{"compound": "B-tantalum(V) oxide", "space_group": "C2/c", "system": "Ti-for-Ta substitution", "method": "hybrid DFT (HSE06)", "transition level ε(2−/−) measured from the VBM [eV]": 4.21, "transition level ε(2−/−) measured down from the CBM [eV]": 0.49}